Computed values

## SiO2 (P21)
r²SCAN results
unit cell volume (12 atoms): 179.3 Å³
volume per atom: 14.94 Å³

## wurtzite MgTe (P63mc)
r²SCAN results
volume of the unit cell (4 atoms): 135.0 Å³

## WMoO6 (R3m, no. 160)
r²SCAN results
volume of the unit cell (hexagonal axes): 339.0 Å³
number of formula units Z: 3

## NbAuAl (P-6m2, no. 187)
r²SCAN results
volume of the unit cell (Z = 1): 50.59 Å³

## Sr2Sc (R-3m, no. 166)
PET-MAD-S 1.6 (machine-learned potential) results
unit cell volume (hexagonal axes, 9 atoms): 361.5 Å³

## Hg2SiGeTe2 (Pm)
rVV10 results
unit-cell volume: 175.2 Å³
number of formula units Z: 1
volume per atom: 29.19 Å³

## La2TiZnAs2O2 (P-4m2, no. 115)
HSE results
cell volume V (8 atoms): 153.4 Å³

## cubic scandium fluoride
r2SCAN0 results
conventional cell volume: 64.76 Å³
number of formula units Z: 1

## W2MoSi6 (C222)
GGA-PBE results
cell volume V (Z = 2): 245.9 Å³
volume per atom: 13.66 Å³

## TiCu4Cd (F-43m, no. 216)
GGA-PBEsol results
unit cell volume: 319.7 Å³
number of formula units Z: 4

## CoCu2Al3 (C2/m, no. 12)
GGA-PBEsol results
cell volume: 294.5 Å³
number of atoms in the cell: 24

## In5AsSb4 (R3m, no. 160)
r²SCAN results
unit cell volume (hexagonal axes): 1016 Å³
number of formula units Z: 3
volume per atom: 33.86 Å³

## Ba2ZnF6 (I4/mmm, no. 139)
PET-OMAD-S+D3(BJ) (machine-learned potential) results
volume of the conventional unit cell: 262.0 Å³
number of atoms in the cell: 18
volume per atom: 14.56 Å³

## Hf2TiCoV4Ge4 (Amm2, no. 38)
SCAN+rVV10 results
cell volume (Z = 2): 363.3 Å³

## MoPd6Al (P4/mmm)
r2SCAN+rVV10 results
cell volume (8 atoms): 116.5 Å³
volume per atom: 14.56 Å³

## Sr2Pd4AuSb3 (P-4m2)
r²SCAN results
unit-cell volume (10 atoms): 228.2 Å³